Formula & Symmetry & System & Functional & Mean lattice thermal conductivity at 300 K by the Boltzmann equation in a learned potential [W/(m K)] & Lattice thermal conductivity in its best direction at 300 K by the Boltzmann equation in a learned potential [W/(m K)] & Lattice thermal conductivity in its worst direction at 300 K by the Boltzmann equation in a learned potential [W/(m K)] & Ratio of the best direction's lattice thermal conductivity to the worst's at 300 K by the Boltzmann equation in a learned potential & Mean lattice thermal conductivity with one isotope of each element at 300 K by the Boltzmann equation in a learned potential [W/(m K)] & Mean width of the phonons, as a share of their frequency, at 300 K by the Boltzmann equation in a learned potential [%] \\
\hline
orthorhombic GaCsSBr₂ & Pca2₁, No. 29 & temperature: 300 & Boltzmann equation in PET-MAD, on a structure that the potential relaxed and DFT didn't & 0.31 & 0.54 & 0.18 & 3.06 & 0.32 & 5.5 \\
tetragonal AcLaO₂Te & P4/nmm, No. 129 & temperature: 300 & Boltzmann equation in PET-MAD, on a structure that the potential relaxed and DFT didn't & 8.89 & 11.50 & 3.66 & 3.14 & 9.07 & 1.2 \\
BaSr2GeO5 & I4/mcm & temperature: 300 & Boltzmann equation in PET-MAD, on a structure that the potential relaxed and DFT didn't & 2.22 & 2.27 & 2.19 & 1.04 & 2.23 & 3.2 \\
rhombohedral ScAuS₂ & R-3m, No. 166 & temperature: 300 & Boltzmann equation in PET-MAD, on a structure that the potential relaxed and DFT didn't & 8.87 & 10.59 & 8.02 & 1.32 & 8.90 & 1.5 \\